DFT results

## GaBaGeH (space group P3m1, No. 156)
PET-MAD-S 1.6+D3(BJ) (machine-learned potential) results
unit cell volume (4 atoms): 83.48 Å³
volume per atom: 20.87 Å³